{"formula": "Ca2Fe2Ge2N", "sg": "C2/m, No. 12", "xc": "r²SCAN", "44 component of the elastic stiffness tensor in Voigt notation [GPa]": 67.9, "55 component of the elastic stiffness tensor in Voigt notation [GPa]": 53.3, "66 component of the elastic stiffness tensor in Voigt notation [GPa]": 54.0, "15 component of the elastic stiffness tensor in Voigt notation [GPa]": 6.8, "25 component of the elastic stiffness tensor in Voigt notation [GPa]": 4.0, "35 component of the elastic stiffness tensor in Voigt notation [GPa]": -4.6}